DFT results

SiOCl2 (space group P-1) by DFT-HSE06 -> calculated least direct gap 7.24 eV, calculated band gap with spin-orbit coupling 7.14 eV
AlNiFeNb (space group F-43m) by DFT-HSE06 -> calculated band gap 0.00 eV